According to r2SCAN + spin-orbit coupling, hole transport in CaBi<sub>2</sub>O<sub>4</sub> (space group C2/m) has a maximum power factor divided by relaxation time at room temperature of 15 ×10¹⁰ W/(m K² s), a maximum power factor divided by relaxation time at 600 K of 32 ×10¹⁰ W/(m K² s) and a maximum power factor divided by relaxation time at 900 K of 40 ×10¹⁰ W/(m K² s).

According to r2SCAN meta-GGA, a (111) slab of CoPd<sub>5</sub>Sb<sub>3</sub> (space group Amm2) (without spin polarization) has a specific surface energy of 0.9 J/m^2.

At the r2SCAN+rVV10 level, C<sub>34</sub>H<sub>22</sub>N<sub>4</sub>O<sub>8</sub> (space group P-1) shows an electron m* (∥ b) of 5.9 m0.

According to r2SCAN + spin-orbit coupling, electrons in α-Zn2V2O7 (space group C2/c) has a Seebeck coefficient at room temperature and a carrier concentration of 1e+18 cm⁻³ of -703 μV K⁻¹, a Seebeck coefficient at room temperature and a carrier concentration of 1e+19 cm⁻³ of -504 μV K⁻¹, a Seebeck coefficient at room temperature and a carrier concentration of 1e+20 cm⁻³ of -306 μV K⁻¹ and a Seebeck coefficient at room temperature and a carrier concentration of 1e+21 cm⁻³ of -110 μV K⁻¹.

At the r2SCAN meta-GGA level, LiIr (space group P-6m2) shows an electron-phonon resistivity at 300 K of 10 μΩ cm.

At the r2SCAN+U+rVV10 level, MnTeF2 (space group R-3m) shows a Fermi-level DOS including spin-orbit effects of 0.30 per eV per atom.

At the r2SCAN meta-GGA level, titanium aluminum carbide 312 (space group P6<sub>3</sub>/mmc) shows a magnetic moment per atom of 0.0 μB per atom.

According to r2SCAN meta-GGA, Cu2Au3Ga (space group Cmmm) has a formation energy from the elements of -0.1 eV per atom.

At the r2SCAN meta-GGA level, ordered Cd<sub>0.25</sub>Zn<sub>0.75</sub>O (space group Pmm2) shows a min. optical phonon freq. at Γ (imag. as negative) of 66.93 cm^-1, an average lattice thermal conductivity at room temperature of 15.25 W/(m K) and an isotopically pure lattice thermal conductivity κ<sub>pure</sub> at room temperature, averaged over x, y and z of 16.19 W/(m K).

According to MS0, the (100) surface of ZrCoGe (space group P4/nmm) (9.5 Å film) has a density of electronic states g(E) within roughly 0.2 eV on either side of the Fermi level of 0.604 states/eV per atom.

According to r2SCAN meta-GGA, the 99Ru Mössbauer spectrum of Li<sub>2</sub>Mg<sub>2</sub>RuPdSn<sub>2</sub> (space group P-4m2) has a ruthenium isomer shift referenced to metallic ruthenium of -0.48 mm/s, a ruthenium nuclear quadrupole coupling e²Qq of -0.05 mm/s, a zz component of the Ru electric-field-gradient tensor in its principal axis system of -0.66 ×10²¹ V/m² and an asymmetry parameter of the electric field gradient at Ru of 0.00.

According to OFR2, Ba<sub>2</sub>HfSe<sub>4</sub> (space group P2<sub>1</sub>/m) (shear strain of +1.12% between the [100] and [010] directions) has a computed E<sub>g</sub> (direct) of 2.292 eV.